{"formula": "Sn0.62In0.38O1.81 glass", "xc": "r2SCAN+rVV10", "remark": "a learned potential made the glass", "harmonic heat capacity (500 K) [J/(g K)]": 0.430, "harmonic heat capacity (600 K) [J/(g K)]": 0.444}
{"formula": "Al2O3-doped SiO2 glass (3.1 mol% Al2O3)", "xc": "r2SCAN+rVV10", "remark": "a learned potential made the glass; the cells have voids", "harmonic heat capacity (100 K) [J/(g K)]": 0.257, "harmonic heat capacity (150 K) [J/(g K)]": 0.409, "harmonic heat capacity (200 K) [J/(g K)]": 0.537, "harmonic heat capacity (250 K) [J/(g K)]": 0.644, "harmonic heat capacity (300 K) [J/(g K)]": 0.736, "harmonic heat capacity (400 K) [J/(g K)]": 0.876}
{"formula": "SiO2-GeO2 glass (27 mol% GeO2, balance SiO2)", "xc": "r2SCAN+rVV10", "remark": "a learned potential made the glass; the cells have voids", "harmonic heat capacity (100 K) [J/(g K)]": 0.242, "harmonic heat capacity (150 K) [J/(g K)]": 0.371, "harmonic heat capacity (200 K) [J/(g K)]": 0.478, "harmonic heat capacity (250 K) [J/(g K)]": 0.566, "harmonic heat capacity (300 K) [J/(g K)]": 0.641, "harmonic heat capacity (400 K) [J/(g K)]": 0.752}
{"formula": "Se58.6As25.7Pb11.4Ge4.3 glass", "xc": "r2SCAN+rVV10", "remark": "a learned potential made the glass", "harmonic heat capacity (500 K) [J/(g K)]": 0.266, "harmonic heat capacity (600 K) [J/(g K)]": 0.267}
{"formula": "Se50Sb20Te16Ge14 glass", "xc": "r2SCAN+rVV10", "remark": "a learned potential made the glass", "harmonic heat capacity (100 K) [J/(g K)]": 0.196, "harmonic heat capacity (150 K) [J/(g K)]": 0.227, "harmonic heat capacity (200 K) [J/(g K)]": 0.241, "harmonic heat capacity (250 K) [J/(g K)]": 0.249, "harmonic heat capacity (300 K) [J/(g K)]": 0.253, "harmonic heat capacity (400 K) [J/(g K)]": 0.258}